Task: estimate the HSE06 result for Mo3Ru4Co [Cmm2].
Answer: bulk modulus B$_0$ 302 GPa